Simulation summary

At the DFT-r2SCAN level, Cd₆TeS₃Se₂ in #8 shows a unit cell volume of 672.7 Å³ and a number of formula units Z of 2.
At the DFT-HSE06 level, KNaCa₂Cl₂Br₄ in #38 shows a unit cell volume of 602.0 Å³ and a number of formula units Z of 2.
According to r2SCAN+rVV10, NbCl₄ in #12 has a unit cell volume (20 atoms) of 485.4 Å³ and a volume per atom of 24.27 Å³.
According to GAM, CsO in #64 has a unit cell volume of 452.0 Å³ and a number of atoms in the cell of 16.
According to TPSS, LaScVAsO₈ in #119 has a unit cell volume (24 atoms) of 328.3 Å³.
At the r2SCAN+D4 level, ordered Ta₀.₅Nb₀.₅Te₂ in #164 shows a unit cell volume (12 atoms) of 331.9 Å³.
At the PBE+U level, InMnZrF₇ in #63 shows a unit cell volume of 632.0 Å³ and a number of atoms in the cell of 40.
According to DFT-PBEsol, zinc-blende CuCl in F-43m has a unit cell volume of 149.8 Å³ and a number of formula units Z of 4.
At the DFT-HSE06 level, AcLaS₄ in #8 shows a unit cell volume of 324.6 Å³ and a number of atoms in the cell of 12.
At the PBE+D3(BJ) level, Sb₂TeSe in #156 shows a unit cell volume of 345.7 Å³ and a number of formula units Z of 3.
At the DFT-r2SCAN level, Be₂GeO₄ in #122 shows a unit cell volume of 243.9 Å³ and a number of formula units Z of 4.
According to DFT-PBEsol, Ba₂Sr₂Tl in #139 has a unit cell volume of 476.4 Å³ and a number of formula units Z of 2.